r2SCAN+rVV10 with HSE06 band edges run on perovskite barium zirconium trisulfide (space group Pnma), substitutional Al on the Zr site (AlZr) finished: (3+/-) CTL above the VBM = 0.76 eV, (3+/-) CTL below the CBM = 1.05 eV
r2SCAN run on Hf2NbBi (space group P4/mmm) finished: DOS within ~0.2 eV of E_F = 0.594 states/eV per atom, average electron speed at the Fermi level = 4.653 10⁵ m/s
r2SCAN+U+rVV10 run on Rb2MnCl5 (space group I4mm) finished: ΔE_hull = 34 meV/atom, theoretical density = 2.82 g/cc
r2SCAN run on XA-type Ti2FeAl finished: volume per atom = 15 Å³/atom
WC run on Ta4WMo (space group P4/mmm) finished: calculated bandgap = 0.0 eV
r2SCAN run on Cu2Al2SeS3 (space group C2) finished: averaged Cu self-IFC = 62 N/m, averaged Al self-IFC = 193 N/m, averaged Se self-IFC = 163 N/m, averaged S self-IFC = 171 N/m
r2SCAN run on ScRhZn11 (space group C2/m) finished: volume-specific absorption cross-section σ_abs/V of a small sphere in H₂O (400–700 nm) = 14 μm²/μm³, volume-specific absorption cross-section σ_abs/V of a small sphere in H₂O (700–1350 nm) = 4.0 μm²/μm³
r2SCAN run on TiPd6Ag (space group P4/mmm) finished: bulk modulus B_0 = 172 GPa
r2SCAN with HSE06 band edges run on YBO2Se (space group Cmc2_1), O vacancy defect (VO), Wyckoff position 4a at (0, 0.03, 0.08), chemical potentials most favourable to the defect finished: E_f(q = 0, E_F = E_VBM) = 1.40 eV, E_f(q = -1, E_F = E_VBM) = 4.49 eV, E_f(q = -2, E_F = E_VBM) = 8.50 eV
r2SCAN run on Mg2AgZn3 (space group R-3m) (remark: metallic, and in good metals electrons carry most of the heat) finished: Pugh's ductility index (B/G) = 1.57, v_l = 5.03 km s⁻¹, shear wave velocity = 2.95 km s⁻¹, average acoustic velocity = 3.27 km s⁻¹, T_D = 381 K, minimum phonon thermal conductivity = 0.93 W/m-K
r2SCAN shifted to the HSE06 gap run on SrLaCuOsO6 (space group P1) finished: calculated E_onset − E_g = 0.14 eV, energy at which direct absorption first reaches 10 per micrometre = 2.51 eV, absorption coefficient at 589 nm from direct transitions = 0.00 per μm, ideal PCE at 0.5 μm absorber thickness (direct transitions only) = 12.2 %
r2SCAN+rVV10 run on W4Cr5(110) slab (space group I4/mmm), 12.6-Å-thick slab finished: γ_surf = 3.6 J/m2
r2SCAN run on La4As2O4S5 (space group P1) finished: elastic constant C11 = 110 GPa, elastic constant C12 = 45.5 GPa, elastic constant C13 = 40.6 GPa, elastic constant C22 = 113 GPa, elastic constant C23 = 39.3 GPa, elastic constant C33 = 82.4 GPa
HSE06 run on F-43m GaAs(110) deposited on P-4m2 InGaP2(112) [zincblende (110)], fit 2 (remark: not checked against measurements) finished: valence band offset of GaAs with respect to InGaP2 = 0.37 eV, conduction band offset of GaAs with respect to InGaP2 = -0.09 eV [lab value: the interface of GaAs with Ga0.5In0.5P: valence band offset = 0.3 eV (GaAs's edge is the higher, lattice-matched), conduction band offset = 0.1 eV (Ga0.5In0.5P's edge is the higher, film, random alloy, type I, approximate, high-pressure photoluminescence)]
r2SCAN run on LaRhAuSi2 (space group I-4m2) finished: ħω_p (intraband, unscreened) = 4.60 eV, minimum Drude plasma frequency over polarization directions = 4.04 eV, first (lowest) plasmon energy = 14.82 eV, solar absorptance of an opaque sample = 44 %, daylight transmittance of a 10 nm film = 34 %, hyperbolic bandwidth = 0.00 eV
r2SCAN run on Ca3WO6 (tricalcium tungstate) (space group P2_1/c), neutral O vacancy defect (VO), 4e site (0.26, 0.73, 0.43), under O-rich conditions finished: energy of formation = 6.4 eV
r2SCAN with HSE06 band edges run on stannite CuZn2InSe4, Se vacancy defect (VSe) (remark: further charges may be stable) finished: (2+/0) CTL above the VBM = 0.48 eV, (2+/0) CTL below the CBM = 0.95 eV
r2SCAN with HSE06 band edges run on Sr6TiO8 (space group Fm-3m), Sr vacancy finished: number of unpaired spins in charge state +1 = 1, number of unpaired spins in charge state 0 = 0.00, number of unpaired spins in charge state -1 = 1, number of unpaired spins in charge state -2 = 0.00
r2SCAN run on Zr3Ti2Ga3(0001) slab (space group P6_3/mcm), a half layer of Ti termination above Zr3Ga3 finished: work function Φ = 3.5 eV
r2SCAN run on CsLaTiO4 (space group P2_1/m) finished: conduction-band effective mass = 1.00 m_0
r2SCAN run on Pt4AgAu4 (space group I4/mmm) finished: plasma frequency = 5.92 eV, RMS Fermi velocity = 6.17 ×10⁵ m/s, electrical resistivity times electron MFP = 9.43 ×10⁻¹⁶ Ω m², lowest plasma frequency ω_p = 5.56 eV, Drude plasma energy (maximum over directions) = 6.60 eV, resistivity scaling figure of merit ρλ for the best axis = 7.46 ×10⁻¹⁶ Ω m²
r2SCAN run on IrCuIn4 (space group P4/mmm) finished: average atomic basin volume of iridium from Bader analysis = 25.2 Å³, average atomic basin volume of copper from Bader analysis = 17.3 Å³, average atomic basin volume of indium from Bader analysis = 21.1 Å³
r2SCAN+rVV10 run on Hg4In5Te (space group C2/m) finished: spin polarization P of the electric current (P < 0 for minority spin) = 0.00 %, square root of the Fermi-surface average of v_F² = 9.90 10⁵ m/s, smallest unscreened plasma frequency for any polarisation direction = 5.37 eV, bulk resistivity times mean free path, ρ_0λ = 13.5 10⁻¹⁶ Ω m², resistivity times electron mean free path along the axis where the product is smallest = 12.2 10⁻¹⁶ Ω m², resistivity scaling figure of merit ρ_0 × λ (worst axis) = 16.9 10⁻¹⁶ Ω m²
r2SCAN+D3(BJ) run on C26H12S8 (space group P-1), at 2 GPa (remark: doubtful) finished: hole conductivity effective mass (directional harmonic mean) = 0.816 m_0
HSE06 run on Eu2VMoO6 (space group P-1) finished: calculated bandgap = 0.2 eV
r2SCAN+rVV10 run on Pa-3 PdSb2(111) on R-3m RbLuSe2(10-14) finished: shortest interfacial contact distance = 2.48 angstrom
r2SCAN with spin–orbit coupling run on MgTiIrGa (space group F-43m), p-type carriers (remark: The undoped crystal's own electrons and holes change the coefficient by 10 μV/K or more up to 10¹⁸ per cm³ at 900 K, and the second set's often at heavier doping and lower temperature too. Those values hang on the gap, and on giving electrons and holes the same relaxation time. HSE06 gives these bands a gap of 1.49 eV) finished: (S²σ/τ)_max at T = 300 K subject to abs(S) ≥ 100 μV/K = 19 ×10¹⁰ W/(m K² s)
r2SCAN+rVV10 with HSE06 band edges run on film of Fm-3m HfN(100) on P4_2/mnm MgF2(100) (remark: this method failed a lab check: a barrier's change between two metals on one substrate) finished: electron barrier height = 1.60 eV, hole barrier height = 8.03 eV
r2SCAN run on La2Pd4Ga3Al (space group P-4m2) finished: hyperbolic bandwidth = 0.00 eV, mean imaginary dielectric constant ε₂ due to interband transitions at wavelengths of 800 to 2500 nm = 40
r2SCAN run on La4IrGe2 (space group C2/m) finished: shear modulus G = 26.4 GPa, Young's modulus of elasticity = 68.9 GPa, Poisson's ratio = 0.31, theoretical density = 7.52 g/cc, bulk modulus = 58.1 GPa, A^U = 0.36
r2SCAN run on Mg3ZnIn (space group C2/m) finished: elastic constant C11 = 76.9 GPa, elastic constant C12 = 21.9 GPa, elastic constant C13 = 41.7 GPa, elastic constant C22 = 92.1 GPa, elastic constant C23 = 35.2 GPa, elastic constant C33 = 63.1 GPa
r2SCAN run on CaCu5-type ThIr5 finished: hyperbolic bandwidth = 0.00 eV, mean imaginary dielectric constant ε₂ due to interband transitions at wavelengths of 800 to 2500 nm = 66